Within r2SCAN+rVV10, La7Bi2SbN2 (space group I4/mmm) is found to have a formation energy of -1.3 eV atom⁻¹. Within DFT-PBEsol, MgMnPt2N (space group P4/mmm) (remark: not the ground state) is found to have a formation energy of -0.1 eV atom⁻¹. C12H11N3O4 (space group P21) was studied in r2SCAN+rVV10, where its formation energy equals -0.2 eV atom⁻¹. Within DFT-r2SCAN, HfZrC (space group Imma) is found to have a formation energy of -0.8 eV atom⁻¹. Cs2MgPb (space group Cmcm) was studied in DFT-r2SCAN, where its formation energy equals -0.3 eV atom⁻¹. Within DFT-r2SCAN, CaRh6SiAs3 (space group P-6m2) is found to have a formation energy of -0.8 eV atom⁻¹. Be3Sb2P4 (space group C2/m) was studied in r2SCAN+rVV10, where its formation energy equals -0.2 eV atom⁻¹. HoNi4P2 (space group P42/mnm) was studied in DFT-r2SCAN, where its formation energy equals -0.9 eV atom⁻¹. Y4IrGe8 (space group Pmm2) was studied in DFT-r2SCAN, where its formation energy equals -0.7 eV atom⁻¹. BaAl2SnO6 (space group P4/mmm) was studied in MS-PBEl, where its formation energy equals -2.2 eV atom⁻¹. Within r2SCAN+rVV10, Rb3InNp2S6 (space group C2/m) is found to have a formation energy of -1.6 eV atom⁻¹. Within DFT-r2SCAN, Li5Sr2Mg2O2F9 (space group Cmcm) is found to have a formation energy of -3.4 eV atom⁻¹. Within DFT-r2SCAN, Sc8CuAg2 (space group C2/m) is found to have a formation energy of -0.1 eV atom⁻¹. Ti5Fe2GaC5 (space group P4/mmm) was studied in DFT-PBEsol, where its formation energy equals -0.7 eV atom⁻¹. Within r2SCAN+rVV10, Bi4Te5S (space group R-3m) is found to have a formation energy of -0.3 eV atom⁻¹. Within DFT-r2SCAN, K2PuO4 (space group I4/mmm) is found to have a formation energy of -2.5 eV atom⁻¹.